Computed values

pyrite-type SnO2 (Pa-3), Cl on O's site by DFT-HSE06 => transition level ε(0/1+) measured from the VBM 2.57 eV, transition level ε(0/1+) measured down from the CBM 0.00 eV; vs measured: SnO2 (rutile, P42/mnm): defect level below the conduction band = 0.12 eV (for Cl, donor)
tetragonal Rb5LiO2Te (P4/mmm), Va_Rb center, position 1a, x/a = 0, y/b = 0, z/c = 0 by r²SCAN+rVV10 with HSE06 band edges (remark: further charges may be stable) => transition level ε(1-/0) measured from the VBM 0.63 eV, transition level ε(1-/0) measured down from the CBM 1.32 eV
monoclinic InSbO4 (P21/c), Ni_In center by r²SCAN with HSE06 band edges => transition level ε(0/1+) measured from the VBM 0.96 eV, transition level ε(0/1+) measured down from the CBM 1.77 eV, transition level ε(1-/0) measured from the VBM 1.80 eV, transition level ε(1-/0) measured down from the CBM 0.93 eV
MgInAlTe4 (I-4), Zn on In's site by DFT-HSE06 (remark: further charges may be stable) => transition level ε(1-/0) measured from the VBM 0.37 eV, transition level ε(1-/0) measured down from the CBM 1.82 eV
rhombohedral SrCaNF (R3m), N_F center by DFT-HSE06 (remark: further charges may be stable) => transition level ε(2-/1-) measured from the VBM 1.25 eV, transition level ε(2-/1-) measured down from the CBM 1.60 eV
zircon (ZrSiO4), Va_O-Va_O associate by DFT-HSE06 => transition level ε(1+/4+) measured from the VBM 3.39 eV, transition level ε(1+/4+) measured down from the CBM 3.06 eV, transition level ε(0/1+) measured from the VBM 3.94 eV, transition level ε(0/1+) measured down from the CBM 2.51 eV, transition level ε(2-/0) measured from the VBM 5.85 eV, transition level ε(2-/0) measured down from the CBM 0.61 eV
tetragonal Ag2AlBS4 (I-4), Va_S center by DD-RSH-CAM (remark: further charges may be stable) => transition level ε(0/2+) measured from the VBM 1.27 eV, transition level ε(0/2+) measured down from the CBM 2.44 eV, transition level ε(1-/0) measured from the VBM 2.96 eV, transition level ε(1-/0) measured down from the CBM 0.74 eV
wurtzite GaN (P63mc), Cd on Ga's site next to S on N's site by DFT-HSE06 => transition level ε(0/1+) measured from the VBM 0.05 eV, transition level ε(0/1+) measured down from the CBM 3.15 eV
tetragonal HgBeSe2 (I-42d), Se_i center by DFT-HSE06 => transition level ε(1+/2+) measured from the VBM 0.51 eV, transition level ε(1+/2+) measured down from the CBM 1.35 eV, transition level ε(0/1+) measured from the VBM 0.63 eV, transition level ε(0/1+) measured down from the CBM 1.23 eV
4H-SiC (P63mc), Be_Si-Ga_Si associate by DFT-r2SCAN (remark: Be_Si–Ga_Si(+1) may not be converged; at or just beyond a band edge in HSE06) => transition level ε(0/1+) measured from the VBM -0.04 eV
rock-salt BaO (Fm-3m), La on Ba's site by r²SCAN with HSE06 band edges (remark: further charges may be stable) => transition level ε(0/1+) measured from the VBM 3.32 eV, transition level ε(0/1+) measured down from the CBM 0.00 eV
B-Ta2O5 (C2/c), Pt on Ta's site by DD-RSH-CAM (remark: further charges may be stable) => transition level ε(2-/1-) measured from the VBM 4.01 eV, transition level ε(2-/1-) measured down from the CBM 1.70 eV, transition level ε(3-/2-) measured from the VBM 4.43 eV, transition level ε(3-/2-) measured down from the CBM 1.28 eV
monoclinic ZnSiAsP (Cc), Va_P center by r²SCAN with HSE06 band edges => transition level ε(1-/1+) measured from the VBM 0.96 eV, transition level ε(1-/1+) measured down from the CBM 0.85 eV
rock-salt PbSe, Bi_Pb center by DFT-HSE06 (remark: further charges may be stable) => transition level ε(0/1+) measured from the VBM 0.72 eV, transition level ε(0/1+) measured down from the CBM 0.00 eV
trigonal CaCu2S2 (P-3m1), Mg_Cu center by DFT-HSE06 => transition level ε(0/1+) measured from the VBM 2.40 eV, transition level ε(0/1+) measured down from the CBM 0.02 eV
monoclinic NaCaSiO3(OH) (P21), F_O center, position 2a, x/a = 0.18, y/b = 0.0, z/c = 0.8 by r²SCAN with HSE06 band edges => transition level ε(1-/1+) measured from the VBM 4.20 eV, transition level ε(1-/1+) measured down from the CBM 2.10 eV
amorphous Ge33.33O66.67, C_Ge center, site average by DFT-r2SCAN (remark: the same calculation in HSE06 failed its lab check; a learned potential made the glass) => transition level ε(0/1+) measured from the VBM 0.26 eV, transition level ε(1-/0) measured from the VBM 4.50 eV, transition level ε(2-/1-) measured from the VBM 3.12 eV, transition level ε(2-/0) measured from the VBM 3.95 eV
tetragonal Ba2HfO4 (I4/mmm), O_i center by r²SCAN with HSE06 band edges => transition level ε(2-/0) measured from the VBM 2.47 eV, transition level ε(2-/0) measured down from the CBM 2.38 eV
ZnTaO3F (P-1), Co on Zn's site by r²SCAN with HSE06 band edges (remark: further charges may be stable) => transition level ε(1-/0) measured from the VBM 4.81 eV, transition level ε(1-/0) measured down from the CBM 1.17 eV, transition level ε(2-/1-) measured from the VBM 5.60 eV, transition level ε(2-/1-) measured down from the CBM 0.37 eV
tetragonal Ag2InGaTe4 (I-4), Mg_Ga center by DFT-HSE06 => transition level ε(1-/0) measured from the VBM 0.04 eV, transition level ε(1-/0) measured down from the CBM 1.09 eV
Sr3Al2P4 (C2/c), Mg on Al's site by r²SCAN with HSE06 band edges (remark: further charges may be stable) => transition level ε(1-/0) measured from the VBM 0.14 eV, transition level ε(1-/0) measured down from the CBM 1.83 eV
monoclinic InGaZnO4 (P2/m), Ga_Zn-W_In associate, ordered alloy by DFT-HSE06 => transition level ε(2+/3+) measured from the VBM 2.33 eV, transition level ε(2+/3+) measured down from the CBM 0.65 eV
tetragonal CuMg2GaS4 (I-42m), H_i center by DFT-HSE06 => transition level ε(1-/1+) measured from the VBM 1.67 eV, transition level ε(1-/1+) measured down from the CBM 1.29 eV
CdSnSbP (Cc), Cd vacancy by r²SCAN+rVV10 with HSE06 band edges (remark: further charges may be stable) => transition level ε(2-/0) measured from the VBM 0.23 eV, transition level ε(2-/0) measured down from the CBM 0.36 eV